Simulation summary

We ran PET-OMAD-S (machine-learned potential) on Ag2Br4Pd (P4/mmm) and found that its unit cell volume is 172.8 Å³, its number of atoms in the cell is 7 and its volume per atom is 24.69 Å³. When MoNiP (P-62m) is calculated with PBEsol, the unit cell volume is 107.8 Å³, the number of formula units Z is 3 and the volume per atom is 11.97 Å³. When Mo3S7SeV (P3m1) is calculated with HSE06+D3(BJ), the unit cell volume is 201.7 Å³, the number of atoms in the cell is 12 and the volume per atom is 16.81 Å³. When tugarinovite (MoO2) is calculated with r2SCAN, the unit cell volume (12 atoms) is 131.4 Å³. We ran PBE on 2H-SZn and found that its unit cell volume (4 atoms) is 80.81 Å³. We ran r2SCAN on Co2FeNi (Fm-3m) and found that its unit cell volume (Z = 4) is 177.4 Å³ and its volume per atom is 11.09 Å³. When Ge2TaTi (P4mm) is calculated with PBE, the unit cell volume (Z = 1) is 67.09 Å³. When spinel CdCr2O4 is calculated with MS2, the unit cell volume is 636.7 Å³ and the number of atoms in the cell is 56. When InGaTe2 (C2/m) is calculated with PBE (remark: doubtful: it relaxed to a cell whose proportions differ from the given one's by over 8%), the unit cell volume is 226.1 Å³, the number of atoms in the cell is 8 and the volume per atom is 28.26 Å³. When BaPRu2Si (I4mm) is calculated with PBEsol, the unit cell volume is 192.8 Å³, the number of atoms in the cell is 10 and the volume per atom is 19.28 Å³. When Al2Ge2Te5 (P-3m1) is calculated with LDA, the unit cell volume (Z = 1) is 229.2 Å³ and the volume per atom is 25.46 Å³. When B2O3 (P1) is calculated with r2SCAN, the unit cell volume is 472.5 Å³ and the number of atoms in the cell is 35. We ran PBEsol on CaGeTe2 (P4/mmm) and found that its unit cell volume is 114.5 Å³ and its number of formula units Z is 1. We ran PBEsol on cubic perovskite F3KNi and found that its unit cell volume (Z = 1) is 63.00 Å³. We ran rev-vdW-DF2 on SSb2 (P-3m1) and found that its unit cell volume (Z = 3) is 245.6 Å³ and its volume per atom is 27.29 Å³. We ran PBEsol on Hf4CrAlN2 (P-6m2) (remark: doubtful) and found that its unit cell volume (Z = 1) is 118.9 Å³ and its volume per atom is 14.87 Å³. When Fe2PdPt (P4/mmm) is calculated with PET-OMat-S (machine-learned potential), the unit cell volume is 104.3 Å³ and the number of formula units Z is 2. When Ga2NP (P3m1) is calculated with optB88-vdW, the unit cell volume is 65.33 Å³ and the number of atoms in the cell is 4. We ran SevenNet-l3i5 (machine-learned potential) on BaPbZn (Cmcm) and found that its unit cell volume (Z = 4) is 409.6 Å³. We ran SevenNet-0 (machine-learned potential) on Cs2RbNbOF5 (I4mm) and found that its unit cell volume is 433.7 Å³, its number of atoms in the cell is 20 and its volume per atom is 21.69 Å³. We ran r2SCAN on CMoV (P3m1) and found that its unit cell volume (Z = 1) is 34.85 Å³. We ran PBEsol on CoMn2Ni (Cmmm) and found that its unit cell volume (Z = 2) is 82.09 Å³. We ran rigid-ion Morse (force field) on O6Sc2SrZr (R32) and found that its unit cell volume (hexagonal axes, Z = 3) is 382.9 Å³. When CuO48P16Sn3Zn4 (P1) is calculated with r2SCAN, the unit cell volume (Z = 1) is 938.9 Å³.